Simulation summary

Q: What does r²SCAN+rVV10 give for BaScAu2Sb2 (space group P-3m1)?
A: The PDOS(E$_F$) of barium 5d orbitals per eV per atom of Ba is 0.64, the PDOS(E$_F$) of scandium 3d orbitals per eV per atom of Sc is 1.59, the PDOS(E$_F$) of gold 5d orbitals per eV per atom of Au is 0.069, the PDOS(E$_F$) of antimony 5s orbitals per eV per atom of Sb is 0.020 and the PDOS(E$_F$) of antimony 5p orbitals per eV per atom of Sb is 0.22.

Task: estimate the hybrid DFT (HSE06) result for the (0001) surface of Sr3Mg2Cu2Sb4 (space group P-3m1) (ending in Mg over Sb, from the bulk band edges).
Answer: surface EA 2.44 eV

Q: What does DFT (r2SCAN) give for CaZn10Al2 (space group Fmmm)?
A: The hyperbolic spectral bandwidth Δ(ħω) is 0.00 eV and the average interband ε₂ between 800 and 2500 nm is 74.

Q: What does r²SCAN+rVV10 with HSE06 band edges give for the H$_\text{i}$ defect in Mg$_3$Te$_2$Se (space group Cc)?
A: The E(+1/−1) - E$_{VBM}$ is 1.41 eV and the E$_{CBM}$ - E(+1/−1) is 1.80 eV.

Task: estimate the r²SCAN with HSE06 band edges result for interstitial H in AlVO4 (space group C2/m).
Answer: zero-phonon line for hole capture in charge state 0 2.62 eV, structural relaxation energy after a defect of charge 0 captures a hole 0.76 eV, emission maximum assuming radiative hole capture by a center of charge 0 1.86 eV and PL band width W(300 K) for hole capture by the 0 state 0.61 eV

Q: What does DFT (r2SCAN) give for Dy$_3$CuSiS$_7$ (space group P6$_3$)?
A: The maximum thickness-shear-mode (TSM) coupling coefficient k² is 15.5 %, the max. e31,f (clamped film) is 1.33 C/m2 and the highest piezoelectric harvester figure of merit is 10.3 GPa.

Q: What does r²SCAN+U give for Bi$_2$Cu$_3$O$_8$ (space group P2$_1$/c)?
A: The volume per atom is 12.5 Å3/atom.

Task: estimate the rev-vdW-DF2 result for C$_{34}$H$_{20}$F$_4$O$_2$ (space group P-1) (at a pressure of 6 GPa) (remark: doubtful).
Answer: directionally averaged hole effective mass (harmonic mean) 1.444 m_e

Task: estimate the DFT (r2SCAN) result for In$_5$GaP$_6$(100) surface (space group C2) (t$_{film}$ = 12.3 Å).
Answer: valence band maximum below the vacuum level 5.38 eV

Task: estimate the hybrid DFT (HSE06) result for HfNi$_4$S$_4$ (space group I-42m) ((110) plane strained biaxially by +1%).
Answer: volume per atom 16.5 Å3/atom

Q: What does r²SCAN+rVV10 give for ZrSnTe$_4$ (space group Cmc2$_1$)?
A: The phononic thermal conductivity κ$_{ph}$ parallel to the crystallographic a axis at 300 K from the BTE at the r2SCAN level is 5.93 W/m·K, the lattice thermal cond. κ$_{latt}$ ∥ b (T = 300 K, r2SCAN, Boltzmann eq.) is 0.82 W/m·K, the c-axis lattice thermal conductivity at 300 K from the Boltzmann transport equation with r2SCAN is 2.00 W/m·K, the κ-weighted median phonon MFP (r2SCAN, BTE, 300 K) is 45.9 nm, the average LTC at 300 K excluding isotope scattering, from r2SCAN Boltzmann transport calculations is 2.96 W/m·K and the four-phonon contribution to the total scattering rate of heat-carrying phonons at 300 K (BTE, r2SCAN) is 6.0 %.

Q: What does DFT (r2SCAN) give for Ca2Pd6BAs (space group Pmmn)?
A: The Drude plasma energy ħΩ_p is 3.06 eV, the r.m.s. Fermi speed is 4.26 ×10⁵ m/s, the ρ$_0$ × λ is 24.0 ×10⁻¹⁶ Ω m², the lowest free-carrier plasma energy is 2.52 eV, the largest intraband plasma frequency is 3.58 eV and the resistivity scaling figure of merit ρλ for the best axis is 18.2 ×10⁻¹⁶ Ω m².

Task: estimate the r²SCAN with HSE06 band edges result for the V$_\text{F}$ defect in YIrF$_6$ (space group R-3) (under the most favorable growth conditions for the defect).
Answer: defect formation enthalpy with the Fermi energy at midgap 2.87 eV

Task: estimate the r²SCAN+rVV10 result for a L12 ScRh$_3$(100)/tetragonal YB$_4$(110) junction.
Answer: W$_{sep}$ 4.80 J m-2, shortest film–substrate distance 1.98 Å and work function difference (film minus the substrate) 0.0620 eV

Task: estimate the DFT-PBE result for NaBrO3 (sodium bromate) (space group P2_13, #198).
Answer: E$_{form}$ -0.57 eV per atom
When it is measured, the formation enthalpy is -343 kJ/mol (cubic, 298 K).

Q: What does DFT (r2SCAN) give for PmAl$_3$(10-11) surface (space group P6$_3$/mmc)?
A: The vacuum work function is 4.00 eV.

Q: What does optB86b-vdW give for FePd$_6$Au (space group P4/mmm)?
A: The net magnetic moment μ is 0.58 Bohr magnetons per atom.

Task: estimate the r²SCAN with HSE06 band edges result for the Mg$_\text{Si}$ defect in olivine-type Mg$_2$SiS$_4$ (remark: further charges may be stable).
Answer: E$_{CBM}$ - E(+3/+2) 3.78 eV, E(−1/−2) - E$_{VBM}$ 1.41 eV and E$_{CBM}$ - E(−1/−2) 2.62 eV

Q: What does DFT (r2SCAN) give for orthorhombic BaSi$_2$ ((010) plane strained biaxially by +1.6%)?
A: The maximum first-shell bond length around silicon is 2.415 Å and the lattice strain Δd/d$_0$ of the (010) planes is -1.077 %.

Task: estimate the DFT (r2SCAN) result for ScCu$_9$Ga$_2$ (space group R-3m).
Answer: PDOS(E$_F$) of scandium 3d orbitals per eV per atom of Sc 1.23, PDOS(E$_F$) of copper 3d orbitals per eV per atom of Cu 0.14, PDOS(E$_F$) of gallium 4s orbitals per eV per atom of Ga 0.081 and PDOS(E$_F$) of gallium 4p orbitals per eV per atom of Ga 0.52

Task: estimate the DFT (r2SCAN) result for CsCdSb (space group P4/nmm).
Answer: E$_{form}$ -0.53 eV per atom

Task: estimate the r²SCAN+U result for Mg$_{14}$MnTiO$_{16}$ (space group Pmmm).
Answer: hole effective mass along the b axis 10 m_e and hole eff. mass (a direction) 28 m_e

Task: estimate the r²SCAN+rVV10 result for P-43m Cu3NbS4(100) on I-4 Cu2ZnSnS4(001).
Answer: shortest film–substrate distance 2.26 Å

Q: What does r²SCAN+rVV10 give for Sr$_4$Bi$_3$(110) surface (space group I-43d) (outermost layer half a plane of Sr, subsurface Bi)?
A: The surface energy per unit area is 0.70 J m-2.